DFT results

Task: estimate the r2SCAN result for AlTaO4 (Cmmm).
Answer: electron self-trapping energy 0.50 eV and depth of the self-trapped electron's level 1.57 eV

Q: What does r2SCAN give for Zn2Ge3O8 (P4332) (remark: no self-trapped carrier was found)?
A: The electron self-trapping energy is 0.00 eV and the self-trapping energy of an electron on a metal or metalloid is 0.00 eV.

Q: What does r²SCAN+rVV10 give for B₂TeO₆ (R3̄)?
A: The electron self-trapping energy is 0.77 eV, the depth of the self-trapped electron's level is 2.02 eV and the self-trapping energy of an electron on a metal or metalloid is 0.77 eV.